Calculated properties

At the r2SCAN+rVV10 level, FRbS2Zr in P2_1/m shows an average QTAIM atomic volume of Rb of 26.4 Å3, an average QTAIM atomic volume of Zr of 12.0 Å3, an average QTAIM atomic volume of S of 32.4 Å3 and an average QTAIM atomic volume of F of 16.9 Å3. At the HSE level, CaAl6(SO4)4(OH)12 in R-3m shows a calculated energy band gap of 7.95 eV. According to phonons at Γ and the response to a field (r2SCAN+rVV10), Hg3MgS4 in P-43m has a static dielectric constant used in AMSET of 16.7 and an effective polar optical phonon energy of 21 meV. At the Boltzmann equation in PBEsol level, Pb2SSe in R-3m (temperature: 300) shows a mean κ_L at 300 K (BTE, PBEsol) of 1.55 W/m-K, a lowest directional κ_L at 300 K from the PBEsol phonon Boltzmann transport equation of 1.48 W/m-K, a κ_L,max/κ_L,min at 300 K from the PBEsol phonon BTE of 1.14, an average phonon linewidth-to-frequency ratio at 300 K from the Boltzmann transport equation with PBEsol of 6.34 % and a relative contribution of phonon coherences to the lattice thermal conductivity at 300 K (BTE, PBEsol) of 11.66 %. At the GGA-PBEsol level, Hf3Nb5Ru4 in I4/mmm (uniaxial strain ∥ [001]: -2%) (remark: without LO-TO splitting) shows a maximum zone-center phonon frequency (no LO-TO splitting) of 229 cm-1. At the r²SCAN level, Cd3SSeTe in Imm2 shows a lowest optical-branch frequency at the BZ center (negative for an imaginary mode) of 35.48 cm-1, a κ_l,avg (300 K) of 4.523 W/m-K and a lattice thermal conductivity (κ_xx + κ_yy + κ_zz)/3 at 300 K with one isotope per element of 4.598 W/m-K. At the r2SCAN+U level, FeInMoO6 in P21 shows a calculated energy band gap of 1.78 eV. According to r²SCAN, a Ga dopant on a Si site in Ge2Rh5Si in Pbam (1/4 substitution) has a unit-cell parameter a of 5.417 Å, a lattice parameter b of 10.29 Å, a c-axis lattice parameter of 3.966 Å, a ⟨d⟩ from the doped site to its 8 NNs of 2.531 Å and a volume change per atom of 0.116 %. At the r2SCAN+U level, CaCu2O6Sr3 in Cm shows an electric field gradient V_zz at Ca of 0.20 ×10²¹ V/m², an EFG asymmetry parameter η at the Ca site of 0.70, a Ca NQCC (absolute value) of 0.197 MHz and a highest NQR transition frequency for Ca of 0.040 MHz. At the r2SCAN+rVV10 level, KAg2SbBr6 in R3 shows an electron band mass of 1.10 m₀. According to r²SCAN, brannerite-type ZnV2O6 in C2/m has a ΔH_f of -2.33 eV/atom. According to r2SCAN+rVV10 with HSE06 band edges, an Al dopant on a Mg site in As3Mg2PSn2 in C2 (under the most favorable growth conditions for the defect) has an energy of defect formation with the Fermi level at the gap centre of 0.34 eV. According to r²SCAN, InNb3O9 in P2_1 has a Nb–O nearest-neighbor distance of 1.79 Å and an In–O nearest-neighbor distance of 2.14 Å. At the r²SCAN level, La3O7Tc in Cmcm shows a formation energy relative to the convex hull of 6 meV/atom, an energy of cohesion of 6.56 eV/atom and a density of 6.50 g/cm^3. According to r²SCAN, P2Ru2Sr in I4/mmm has an a-axis CTE at 300 K of 4.0 ppm/°C, an α_b (300 K) of 4.0 ppm/°C and a coefficient of thermal expansion (CTE) in the c direction at 300 K of 20.0 ppm/°C. According to r²SCAN, HoNiSn in P-62m has an atomic volume of 19.4 Å³/atom. At the MACE-MPA-0 (machine-learned potential) level, K2O2Pd in Cmc2_1 shows a ΔH_f of -1.13 eV/atom. According to r2SCAN+rVV10, C11H8AgN3O3S in P-1 has a C–H nearest-neighbor distance of 1.08 Å, a C–O nearest-neighbor distance of 1.23 Å, a C–N nearest-neighbor distance of 1.33 Å, a distance between nearest carbon atoms of 1.37 Å, an O–S nearest-neighbor distance of 1.45 Å and an Ag–N nearest-neighbor distance of 2.22 Å. According to r2SCAN+U, Mn3Nb6O11 in P-3m1 has a bulk modulus of 195 GPa. According to r2SCAN+rVV10, K3AuI2 in Immm has an average QTAIM atomic volume of K of 22.6 Å3, an average QTAIM atomic volume of Au of 54.4 Å3 and an average QTAIM atomic volume of I of 60.8 Å3. At the r²SCAN level, BaPd3Zn2 in P6/mmm shows a phonon energy at 50% accumulation of the 77 K electrical resistivity of 11 meV. At the r2SCAN+rVV10 level, Nb2Se3 (10-1) (P2_1/m) on SrCu2O2 (100) (I4_1/amd) shows a minimum distance across the interface d_min of 2.30 Å and a dipole potential step across the interface of 1.09 eV. According to r2SCAN+U, BBa4Mn3O10 in Amm2 has a vibrational Helmholtz energy A_vib at 50 K of 62 meV/atom, a vibrational Helmholtz energy A_vib at 100 K of 59 meV/atom, a vibrational Helmholtz energy A_vib at 200 K of 48 meV/atom, a vibrational Helmholtz energy A_vib at 298 K of 28 meV/atom, a vibrational Helmholtz energy A_vib at 600 K of -70 meV/atom and a vibrational Helmholtz energy A_vib at 1000 K of -255 meV/atom. According to r²SCAN, Hf3Fe2Pd in P4/mmm has a reflectance at a wavelength of 450 nm of 48 %, a reflectance at a wavelength of 550 nm of 48 %, a reflectance at a wavelength of 633 nm of 47 % and a reflectance at a wavelength of 650 nm of 47 %. According to r2SCAN+U, Mn3Sn(PO4)4 in Pm has a VB1–VB2 splitting in the spin channel of the VBM of 1.27 eV. According to r²SCAN, BaO8P2Pt in C2/m (T = 300 K) has a median group velocity v_g of the heat carriers in the most thermally resistive direction of 1.6 km s⁻¹. At the r2SCAN+rVV10 with HSE06 band edges level, LiI (100) (Fm-3m) deposited on ZnTe (100) (F-43m) shows a barrier height for holes going from LiI to ZnTe of -1.67 eV and a barrier height for electrons going from ZnTe to LiI of 1.26 eV. According to HSE, ScIn2AlN4 in Amm2 (at 4 GPa) has a calculated minimum vertical band gap of 2.470 eV. At the r2SCAN+SOC level, CB electrons in double perovskite La2MgO6Sn shows a thermopower at 300 K for a doping level of 1e+18 cm⁻³ of -442 μV/K, a thermopower at 300 K for a doping level of 1e+19 cm⁻³ of -249 μV/K and a thermopower at 300 K for a doping level of 1e+20 cm⁻³ of -90 μV/K. According to r²SCAN, Y2CdF8 in C2/m has a calculated minimum vertical gap between the valence and conduction bands of 6.13 eV. At the r2SCAN and HSE06 level, Cu3In2O16P4 in P2_1/c shows a wavenumber of the most intense infrared band of 1070 cm-1, an IR intensity of the most intense mode of 2148 km/mol, a sum of infrared (IR) band intensities of 17069 km/mol and a maximum polar LO phonon wavenumber of 1206 cm-1. At the r²SCAN level, MgNb3S6 in P6_322 shows an intraband plasma frequency Ω_p of 2.4 eV, a Fermi-surface rms of the electron group velocity of 0.36 ×10⁶ m/s, a N(E_F) for both spins of 0.34 per eV per atom, an electron-phonon coupling strength of 0.44, a transport electron-phonon coupling constant of 0.44 and a phonon energy ħω where cumulative λ_tr(ω) reaches λ_tr/2 of 19 meV.